First-principles data

- monoclinic NaSr2OsO6 (P21/c, #14): r2SCAN meta-GGA log moment slope with log volume 0.45, hydrostatic bulk modulus 83.9 GPa
- tetragonal Sc4Co3Zn (P4/mmm, #123): r2SCAN meta-GGA log moment slope with log volume 1.46, hydrostatic bulk modulus 87.7 GPa
- cubic MnRhZnGa (F-43m, #216): r2SCAN meta-GGA log moment slope with log volume 0.56, hydrostatic bulk modulus 149 GPa
- monoclinic HfTi2Se4 (C2/m, #12): r2SCAN meta-GGA log moment slope with log volume 2.97, hydrostatic bulk modulus 63.9 GPa
- trigonal InCrTe2 (P-3m1, #164): r2SCAN+rVV10 log moment slope with log volume 0.13, hydrostatic bulk modulus 41.6 GPa
- LaYCr2C3 (Cm): r2SCAN meta-GGA log moment slope with log volume 5.19, hydrostatic bulk modulus 132 GPa
- monoclinic Nb3Mn8Zn (Cm, #8): r2SCAN meta-GGA log moment slope with log volume 1.79, hydrostatic bulk modulus 89.8 GPa
- CrGe (Amm2): r2SCAN meta-GGA log moment slope with log volume 2.20, hydrostatic bulk modulus 81.0 GPa
- rhombohedral SrYMg2Ni8 (R3m, #160): r2SCAN meta-GGA log moment slope with log volume 1.64, hydrostatic bulk modulus 116 GPa
- Ti3Ir2CuGaAl2 (Amm2): r2SCAN meta-GGA log moment slope with log volume 1.73, hydrostatic bulk modulus 177 GPa
- Ti2Mn2Ir2GaSi (P-4m2): r2SCAN meta-GGA log moment slope with log volume 2.56, hydrostatic bulk modulus 225 GPa
- monoclinic NiAu2ScO6 (C2/c, #15): r2SCAN+U log moment slope with log volume 0.88, hydrostatic bulk modulus 122 GPa
- Fe14ZnSi (P4/mmm): r2SCAN meta-GGA log moment slope with log volume 0.73, hydrostatic bulk modulus 163 GPa
- Ba2MgAl (Imm2): r2SCAN meta-GGA log moment slope with log volume 2.81, hydrostatic bulk modulus 19.8 GPa
- orthorhombic La2CoC4 (Ibam, #72): r2SCAN meta-GGA log moment slope with log volume 3.04, hydrostatic bulk modulus 114 GPa
- trigonal TaMnGaC (P-3m1, #164): r2SCAN meta-GGA log moment slope with log volume 1.03, hydrostatic bulk modulus 178 GPa